Simulation summary

2H-NbSe$_{2}$ (P6$_{3}$/mmc) | optB88-vdW | conventional cell volume (6 atoms) 133.0 Å³
CoPd (Cmmm) | MACE-MPA-0 (machine-learned potential) | volume of the unit cell (Z = 8) 214.0 Å³ | volume per atom 13.37 Å³
Hg2SeTe (R3m) | PBE+D3 | volume of the conventional unit cell (hexagonal axes) 391.7 Å³ | number of atoms in the cell 12 | volume per atom 32.64 Å³
rhombohedral CaTi$_{3}$N$_{4}$ (R-3m) | DFT (r2SCAN) | volume of the unit cell (hexagonal axes, 24 atoms) 250.1 Å³
LiIO4 (P21/c) | DFT (r2SCAN) | unit cell volume (Z = 4) 345.8 Å³ | volume per atom 14.41 Å³
orthorhombic LiPr$_{2}$Se$_{3}$H (Immm) | DFT (r2SCAN) | cell volume (14 atoms) 297.5 Å³ | volume per atom 21.25 Å³
orthorhombic Ta$_{2}$Ti$_{3}$WMo$_{10}$ (Pmmm) | DFT (r2SCAN) | cell volume V (Z = 1) 253.9 Å³
hexagonal BaAl$_{2}$Sn$_{3}$ (P6/mmm) | SevenNet-0 (machine-learned potential) | cell volume (6 atoms) 167.2 Å³